First-principles data

When YIr2(110) on a Rb2ZnCl4(010) substrate is calculated with r2SCAN+rVV10 (remark: this method failed a lab check: work of separation), the work per unit area to separate the interface into two free surfaces is 0.92 J m-2.

We ran r2SCAN with HSE06 band edges on P on Si's site in Y2SiO5 [P21/c] (remark: further charges may be stable) and found that its (+1/-1) charge transition level above the VBM is 5.06 eV and its (+1/-1) charge transition level below the CBM is 1.46 eV.

We ran r2SCAN + spin-orbit coupling on electrons in Ba2Bi2S5 [C2/m] (remark: The undoped crystal's own electrons and holes change the coefficient by 10 μV/K or more up to 10¹⁸ per cm³ at 900 K, and the second set's often at heavier doping and lower temperature too. Those values hang on the gap, and on giving electrons and holes the same relaxation time. r2SCAN usually makes a gap too narrow. HSE06 gives these bands a gap of 1.28 eV) and found that its maximum power factor divided by relaxation time at room temperature is 14 ×10¹⁰ W/(m K² s), its maximum power factor divided by relaxation time at 600 K is 28 ×10¹⁰ W/(m K² s) and its maximum power factor divided by relaxation time at 900 K is 38 ×10¹⁰ W/(m K² s).

We ran DFT-r2SCAN on orthorhombic SrInAlTeSe3 [Aem2, No. 39] and found that its electron effective mass is 0.28 m_0.

We ran DFT-r2SCAN on migration of the gold interstitial in α-quartz SiO2 (q = +1) and found that its ΔEm ([0 0 1] direction) is 0.33 eV and its upper limit on E_mig for 3D diffusion is 1.09 eV.

We ran r2SCAN+rVV10 on the (0001) surface of Ba8Pt3Cu [R-3m] and found that its surface energy per unit area is 0.26 J m-2.

When 19.6Al2O3–36.5SiO2–15.5B2O3–28.4CaO glass (mol%) is calculated with r2SCAN+rVV10 (remark: a learned potential made the glass), the mass density (ρ) is 2.572 g/cm³, the Young modulus is 65.318 GPa, the avg. CN of cations is 4.310, the avg. bond length is 1.864 Å and the ΔE_form is -3.046 eV/atom.

When CaCu4Ga8 [I4/mmm] is calculated with DFT-r2SCAN, the formation energy is -0.18 eV/atom.